Simulation summary

Task: estimate the r2SCAN result for Ba1 O6 Sn1 Sr1 Zr1 in No. 216.
Answer: formation enthalpy -3.0 eV/atom

Q: What does r²SCAN+rVV10 give for Ba3 O3 S4 V2 in No. 173?
A: The formation enthalpy is -2.4 eV/atom.

Q: What does LDA give for Ag4 O4 S1 Te1 in No. 198 (remark: doubtful: it includes the strain energy of another functional's geometry)?
A: The formation enthalpy is -0.8 eV/atom.

Task: estimate the BLYP result for Ti2RhZn in Fm-3m (remark: doubtful: it includes the strain energy of another functional's geometry).
Answer: formation enthalpy -0.4 eV/atom

Task: estimate the r2SCAN result for Ni2 Si1 Sr1 in No. 59.
Answer: formation enthalpy -0.5 eV/atom

Task: estimate the PBEsol result for Bi1 Sc1 Zn1 in No. 139.
Answer: formation enthalpy -0.3 eV/atom

Task: estimate the OFR2 result for Co2 In1 Sc1 in No. 225.
Answer: formation enthalpy -0.3 eV/atom

Task: estimate the r2SCAN result for Ag1 Au3 in No. 65.
Answer: formation enthalpy 0.0 eV/atom

Q: What does r²SCAN+rVV10 give for In3 Se4 Sn1 in No. 139?
A: The formation enthalpy is -0.5 eV/atom.

Task: estimate the PET-OMat-S (machine-learned potential) result for N3 Ta1 V5 in No. 8.
Answer: formation enthalpy -1.0 eV/atom

Task: estimate the r²SCAN+rVV10 result for As2 Ba2 Pd1 in No. 12.
Answer: formation enthalpy -1.1 eV/atom

Task: estimate the r²SCAN+rVV10 result for S2 Ta1 Tl1 in No. 194.
Answer: formation enthalpy -1.0 eV/atom